Crystal  Space group  Theory  Result
L10 TaIr  -  DFT-r2SCAN  unit-cell volume (Z = 1) 31.66 Å³
YCu2Al  Fm-3m  DFT-r2SCAN  unit-cell volume 264.8 Å³; number of atoms in the cell 16
W3Fe  R-3m  PET-OMat-S (machine-learned potential)  unit-cell volume (hexagonal axes) 177.7 Å³; number of atoms in the cell 12
RbNa2CuO2  I4/mmm  PET-MAD-S 1.6+D3(BJ) (machine-learned potential)  unit-cell volume (Z = 2) 197.4 Å³
MnNi4Ge6  I-42m  DFT-PBEsol  unit-cell volume (Z = 2) 322.7 Å³
Ta3S2  I4/mmm  DFT (LDA)  unit-cell volume (10 atoms) 155.3 Å³
Fe2PdO  Ima2  DFT-r2SCAN  unit-cell volume 206.1 Å³; number of formula units Z 4; volume per atom 12.88 Å³
ZrIrSi2  Pmn21  PET-MAD-S 1.6 (machine-learned potential)  unit-cell volume (8 atoms) 123.0 Å³; volume per atom 15.38 Å³
Fe2Al  I41/amd  MEAM (force field)  unit-cell volume (Z = 8) 301.3 Å³; volume per atom 12.55 Å³
ordered In0.5Ga0.5Te  I222  DFT-r2SCAN  unit-cell volume 496.4 Å³; number of atoms in the cell 16
L10 NiPt  -  DFT-PBE  unit-cell volume (Z = 1) 26.82 Å³
calcium hafnate  R-3  vdW-DF-cx  unit-cell volume (hexagonal axes, Z = 6) 403.3 Å³; volume per atom 13.44 Å³
YScC3N6  Cm  vdW-DF-C09  unit-cell volume (Z = 2) 255.1 Å³
FeSi-type ruthenium monosilicide  P213  SCAN  unit-cell volume 102.1 Å³; number of atoms in the cell 8
InBiCl6  P312  r2SCAN+D3(BJ)  unit-cell volume 234.8 Å³; number of formula units Z 1
Co3CuSb12  R-3  DFT-r2SCAN  unit-cell volume (hexagonal axes, Z = 3) 1148 Å³